When MgCuAs (Pmmm) is calculated with DFT (r2SCAN), the theoretical density is 5.14 g cm⁻³, the energy above the convex hull of competing phases is 94 meV per atom, the cohesive energy of the solid is 3.18 eV atom⁻¹ and the DOS at the Fermi level is 0.33 per eV per atom. When Ba₃Rh₅In (R3̄m) is calculated with DFT (r2SCAN), the theoretical density is 8.99 g cm⁻³, the energy above the convex hull of competing phases is 47 meV per atom, the cohesive energy of the solid is 4.21 eV atom⁻¹ and the DOS at the Fermi level is 0.53 per eV per atom. We ran DFT (r2SCAN) on Ca₂ScSbO₆ (P2₁/c) and found that its theoretical density is 4.68 g cm⁻³, its energy above the convex hull of competing phases is -54 meV per atom and its cohesive energy of the solid is 5.74 eV atom⁻¹. When KIr2Sb2 (I4/mmm) is calculated with DFT (r2SCAN), the theoretical density is 8.74 g cm⁻³, the energy above the convex hull of competing phases is 5 meV per atom, the cohesive energy of the solid is 4.40 eV atom⁻¹ and the DOS at the Fermi level is 0.32 per eV per atom. When LiCu₂O₂ (Pnma) is calculated with DFT (r2SCAN), the theoretical density is 5.51 g cm⁻³, the energy above the convex hull of competing phases is -19 meV per atom and the cohesive energy of the solid is 4.11 eV atom⁻¹. When Ba2FeSnO6 (I4/mmm) is calculated with DFT (r2SCAN), the theoretical density is 6.77 g cm⁻³, the energy above the convex hull of competing phases is 64 meV per atom and the cohesive energy of the solid is 5.20 eV atom⁻¹. When BaCo₂Ga₉ (P6/mmm) is calculated with DFT (r2SCAN), the theoretical density is 6.98 g cm⁻³, the energy above the convex hull of competing phases is -9 meV per atom, the cohesive energy of the solid is 3.42 eV atom⁻¹ and the DOS at the Fermi level is 0.14 per eV per atom. We ran r2SCAN+rVV10 on CsInSbBr₇ (Cm) and found that its theoretical density is 4.27 g cm⁻³, its energy above the convex hull of competing phases is 41 meV per atom and its cohesive energy of the solid is 2.74 eV atom⁻¹. We ran DFT (r2SCAN) on BaInSn (P6₃/mmc) and found that its theoretical density is 5.87 g cm⁻³, its cohesive energy of the solid is 3.27 eV atom⁻¹ and its DOS at the Fermi level is 0.21 per eV per atom. In experiments on Bi2Se3 (hexagonal, R-3m), the density is 7.5 g/cm³ (298 K). We ran r2SCAN+D4 on orthorhombic Bi₂Se₃ (Pnma) and found that its theoretical density is 7.56 g cm⁻³ and its energy above the convex hull of competing phases is 12 meV per atom. In experiments on NaBO2 (hexagonal, R-3c), the density is 2.464 g/cm³. When NaBO₂ (Pnma) is calculated with DFT (r2SCAN), the theoretical density is 2.42 g cm⁻³, the energy above the convex hull of competing phases is 43 meV per atom and the cohesive energy of the solid is 5.63 eV atom⁻¹. We ran DFT (r2SCAN) on Ba3Ag2AuBi3 (Cmcm) (no spin) and found that its theoretical density is 8.03 g cm⁻³, its cohesive energy of the solid is 3.30 eV atom⁻¹ and its DOS at the Fermi level is 0.02 per eV per atom.